Calculated properties

Calculations on a pair made of N at an interstitial site and Hf-site Nb in monoclinic hafnium(IV) oxide with HSE06 (remark: Nb_Hf–N_i can rearrange into a lower defect) yield a metastable E(+/2+) - E_VBM of 2.32 eV, a metastable E_CBM - E(+/2+) of 3.36 eV, a metastable E(0/+) - E_VBM of 2.10 eV, a metastable E_CBM - E(0/+) of 3.58 eV, a metastable E(−/0) - E_VBM of 4.05 eV and a metastable E_CBM - E(−/0) of 1.64 eV.
With r2SCAN, we obtain for a pair made of Ga-site Ti and O-site C in β-gallium sesquioxide a metastable E(3+/4+) - E_VBM of 0.67 eV, a metastable E(2+/3+) - E_VBM of 1.32 eV, a metastable E(+/2+) - E_VBM of 0.76 eV, a metastable E(0/+) - E_VBM of 2.24 eV and a metastable E(−/0) - E_VBM of 2.42 eV.
Calculations on a pair made of a vacant N site and Al-site Ge in AlN (aluminium nitride) with r2SCAN yield a metastable E(−/0) - E_VBM of 4.05 eV and a metastable E(2−/−) - E_VBM of 4.15 eV.
Calculations on a pair made of Ga-site Zn and Ga-site Ca in GaN (gallium mononitride) with HSE06 (remark: the host may rearrange around Ca_Ga–Zn_Ga(+1)) yield a metastable E(0/+) - E_VBM of 0.49 eV and a metastable E_CBM - E(0/+) of 2.71 eV.
With r2SCAN, we obtain for a pair made of H at an interstitial site and Hf-site Ga in ordered Hf0.5Zr0.5O2 (Pc, #7) (compositionally ordered alloy) a metastable E(−/0) - E_VBM of 4.37 eV and a metastable E(2−/−) - E_VBM of 2.57 eV.
With r2SCAN, we obtain for a pair made of Zr-site La and Zr-site La in monoclinic zirconium(IV) oxide (remark: the host may rearrange around La_Zr–La_Zr(0)) a metastable E(0/+) - E_VBM of -0.42 eV and a metastable E(−/0) - E_VBM of 0.62 eV.
Calculations on a pair made of H at an interstitial site and a vacant Ti site in rutile titanium(IV) oxide with r2SCAN (remark: sensitive to the host's soft mode; the host may rearrange around v_Ti–H_i(0)) yield a metastable E(−/0) - E_VBM of 0.47 eV.
Calculations on a pair made of a vacant P site and P-site C in InP (indium monophosphide) with r2SCAN yield a metastable E(+/2+) - E_VBM of 0.36 eV and a metastable E(0/+) - E_VBM of -0.01 eV.
With HSE06, we obtain for an oxygen–indium divacancy in InGaZnO4 (indium gallium zinc oxide) (P2/m, #10) (compositionally ordered alloy) a metastable E(0/+) - E_VBM of 0.40 eV and a metastable E_CBM - E(0/+) of 2.58 eV.
Calculations on a pair made of Ga-site Si and As-site O in GaAs (gallium monoarsenide) with r2SCAN yield a metastable E(+/2+) - E_VBM of 0.58 eV and a metastable E(0/+) - E_VBM of 0.14 eV.
Calculations on a pair made of H at an interstitial site and a vacant Ge site in alpha-quartz germanium(IV) oxide (P3121, #152) with r2SCAN (remark: v_Ge–H_i(-3) may not be converged; v_Ge–H_i can rearrange into a lower defect) yield a metastable E(3−/2−) - E_VBM of 3.15 eV.
With HSE06, we obtain for a pair made of Al-site Ti and Al-site C in α-aluminum(III) oxide (R-3c, #167) (remark: C_Al–Ti_Al(0) has rearranged away from the named sites) a metastable E(0/+) - E_VBM of 3.68 eV and a metastable E_CBM - E(0/+) of 4.43 eV.